DFT results

We ran r2SCAN+rVV10 on triclinic C₁₅H₁₁BrO (No. 2) and found that its volume is 10 Å³ per atom.
When monoclinic titanium nickel germanide (Ti₂NiGe₂) (No. 12) is calculated with r2SCAN, the volume is 15 Å³ per atom.
When orthorhombic Sb₂Te (No. 63) is calculated with r2SCAN+rVV10, the volume is 30 Å³ per atom.
When Sc3ZnAl3Ge2 (P-62m) is calculated with PET-OMAD-S (machine-learned potential), the volume is 17 Å³ per atom.